Formula & Space group & Case & Method & Result \\
\hline
Co3Pt4Cu5 & P3m1 & +0.75% uniaxial strain along [11-20] & PET-OMat-S (machine-learned potential) & ΔE vs. the undeformed cell 0.506 meV per atom; σ$_{uniaxial}$ (tensile > 0) 1.638 GPa \\
In3Ga2As4Sb & R3m & +2% biaxial strain in the (0001) plane & GGA-PBEsol & ΔE vs. the undeformed cell 7.392 meV per atom; half-trace of the in-plane stress tensor (compression negative) 2.107 GPa \\